Computed values

tetragonal ordered AlP₀.₂₅As₀.₇₅ [P4̄m2], +2% biaxial strain in the (001) plane by DFT-PBEsol (remark: without LO-TO splitting) => highest optical phonon frequency at Γ 411 cm⁻¹